Simulation summary

r2SCAN and r2SCAN+rVV10 run on alpha-As2Se3 finished: εs = 11.5; vs lab value: As2Se3 (amorphous): static permittivity = 12.25